compound, space group, system, theory, remark, surface ionization energy [eV]
Sm3InS6, Pnnm, "(110) surface, ending in S over In (out of In2S2) and S, from the bulk band edges", HSE06, 4f levels left out, 6.30
As2GeLi2MgMn3 (001) surface, Cmme, -, r2SCAN, -, 3.39
Br2F10Ge (011) surface, P21/c, "top layer F (out of 3 F), then F, Br, F, F, 2 F (out of 3 F) and BrF, from the bulk band edges", HSE06, -, 9.58
BiIn3Te6, P21/m, "2D sheet, thickness of 2 layers", HSE06+D3(BJ), -, 4.68
Cd2OS (30-1) surface, Cm, "top layer CdOS (out of CdO2S2), then Cd, from the bulk band edges", HSE06, -, 6.62
Ge2Mg6Si (001) surface, Immm, "top layer Mg2Ge, then Mg2Si, from the bulk band edges", r2SCAN, -, 4.03
BiSe3Si (0001) surface, R-3, "top layer 3 Se, then Si, from the bulk band edges", HSE06, -, 5.58
CaO4Sb2 (110) surface, P42/mbc, -, r2SCAN, -, 5.88
CeP2S7Tl2 (001) surface, P21/c, "top layer TlS, then P, from the bulk band edges", r²SCAN+rVV10, -, 4.89
MgO6VY2 (001) surface, P21/c, "top layer 2 O, then MgV, from the bulk band edges", r²SCAN+U, -, 4.98
AsTeY (001) surface, Pnma, "top layer Y, then Te, from the bulk band edges", HSE06, -, 4.47
CrF8Sc2 (111) surface, C2/m, "top layer F, then F and F, from the bulk band edges", r²SCAN+U, -, 5.07
Lu2O7Si2 (001) surface, P43212, "top layer half a layer of Lu2Si2O2, then O, O, O, O, O, Lu2Si2O2, O, O, O, O, O, Lu2Si2O2, O, O, O, O, O and Lu2Si2O2, from the bulk band edges", r2SCAN, -, 6.51
SbSeO, C2, "sheet, 1 layer", PBEsol, -, 4.77
Cl6Na2Zr, R-3, "2D sheet, thickness of 3 layers", rVV10, -, 8.10
B1 SSr (110) surface, -, "top layer SSr, then SSr, from the bulk band edges", r²SCAN+rVV10, -, 4.88